PET-OMAD-S (machine-learned potential) run on Y-Sc-Cu compound YScCu₂ (space group No. 123) finished: volume of the unit cell (4 atoms) = 73.27 Å³
PET-OMat-S (machine-learned potential) run on tantalum niobium carbide (Ta₃Nb₃C₄) (space group No. 38) finished: volume of the unit cell = 245.6 Å³, number of atoms in the cell = 20
PET-OMAD-S (machine-learned potential) run on InS₂Se₂Ta₂ (space group No. 44) finished: volume of the unit cell (Z = 2) = 306.8 Å³, volume per atom = 21.92 Å³
GGA-PBEsol run on cobalt metal (space group No. 223) finished: volume of the unit cell (8 atoms) = 85.75 Å³